Computed values

According to r2SCAN+rVV10, CsCl-type UBi has an unsigned on-site spin magnetic moment (U, w/ SOC) of 2.67 Bohr magnetons, an unsigned on-site spin magnetic moment (Bi, w/ SOC) of 0.19 Bohr magnetons and a total spin magnetization with SOC of 3.04 μB per formula unit.
According to DFT-r2SCAN, trigonal K3NaHg2F9 (P-3m1, #164) has an unsigned on-site spin magnetic moment (Hg, w/ SOC) of 0.18 Bohr magnetons and a total spin magnetization with SOC of 0.97 μB per formula unit.
According to DFT-r2SCAN, orthorhombic PdPt2AuO6 (Cmmm, #65) has an unsigned on-site spin magnetic moment (Au, w/ SOC) of 0.39 Bohr magnetons.
According to r2SCAN+rVV10, monoclinic UIBr3 (C2/m, #12) has an unsigned on-site spin magnetic moment (U, w/ SOC) of 1.84 Bohr magnetons.
According to r2SCAN+U, rhombohedral NiPuF6 (R-3, #148) has an unsigned on-site spin magnetic moment (Ni, w/ SOC) of 1.75 Bohr magnetons, an unsigned on-site spin magnetic moment (Pu, w/ SOC) of 3.33 Bohr magnetons and a total spin magnetization with SOC of 1.84 μB per formula unit.
According to DFT-r2SCAN, tetragonal Pt2MnAl (P4/mmm, #123) has an unsigned on-site spin magnetic moment (Mn, w/ SOC) of 3.96 Bohr magnetons.
According to r2SCAN+rVV10, monoclinic Tl3BiPu2S6 (C2/m, #12) has an unsigned on-site spin magnetic moment (Pu, w/ SOC) of 4.53 Bohr magnetons.
At the r2SCAN+rVV10 level, triclinic KCu2HfBr8 (P-1, #2) shows an unsigned on-site spin magnetic moment (Cu, w/ SOC) of 0.30 Bohr magnetons.
At the r2SCAN+U level, triclinic Ca2TaVO6 (P-1, #2) shows an unsigned on-site spin magnetic moment (V, w/ SOC) of 1.51 Bohr magnetons.
At the DFT-r2SCAN level, hexagonal KCr3Te3 (P63/m, #176) shows an unsigned on-site spin magnetic moment (Cr, w/ SOC) of 3.47 Bohr magnetons.
According to DFT-r2SCAN, V2RhPt (P4/mmm) has an unsigned on-site spin magnetic moment (V, w/ SOC) of 0.78 Bohr magnetons.
According to r2SCAN+rVV10, trigonal Ta2NiS4 (P-3m1, #164) has an unsigned on-site spin magnetic moment (Ni, w/ SOC) of 0.88 Bohr magnetons.